Computed values

| Crystal | Symmetry | System | Functional | Remark | Result |
|---|---|---|---|---|---|
| Sr2P2TeO9 | P-1 | holes | r²SCAN + SOC | The holes are so heavy that they may hop rather than move in bands, which the calculation assumes | thermopower S with 1e+18 carriers/cm³ at 300 K 687 uV/K; thermopower S with 1e+19 carriers/cm³ at 300 K 489 uV/K; thermopower S with 1e+20 carriers/cm³ at 300 K 292 uV/K; thermopower S with 1e+21 carriers/cm³ at 300 K 100 uV/K |
| monoclinic Se2Br | C2/m | - | r²SCAN+rVV10 | - | electron effective mass for density of states calculations 0.81 m_0; conduction-band effective DOS at 300 K 1.8e+19 per cm³; CB1–CB2 separation 0.35 eV; effective mass of a hole (m*h) 0.56 m_0; hole DOS mass mdh 0.79 m_0; effective valence band density of states (300 K) 1.7e+19 per cm³ |
| hexagonal Sr2Au2PAs | P-6m2 | - | vdW-DF-C09 | - | ΔHf -0.97 eV atom⁻¹ |
| tetragonal HfTaIr6 | P4/mmm | - | DFT (r2SCAN) | - | imaginary part of the interband dielectric function at 0.5 eV 29; imaginary part of the interband dielectric function at 0.75 eV 25; imaginary part of the interband dielectric function at 1 eV 25; imaginary part of the interband dielectric function at 1.25 eV 36; imaginary part of the interband dielectric function at 1.5 eV 23; imaginary part of the interband dielectric function at 2 eV 19 |